DFT results

In the lab, PbPr2Se4 (cubic, I-43d) shows a density of 7.3531 g/cm³ (X-ray density).
Q: What does HSE give for PbPr2Se4 in I-42d?
A: The density ρ is 7.20 g/cm^3 and the decomposition energy ΔE$_d$ (compound minus competing phases) is 27 meV/atom.

Q: What does r2SCAN+rVV10 give for Cu6Zn2N in Fm-3m?
A: The average volume per atom is 11.5 Å3/atom.